Calculated properties

With r²SCAN, we obtain for monoclinic CaV$_{2}$F$_{10}$ [C2, no. 5] a total spin moment per formula unit of 0.00 μB.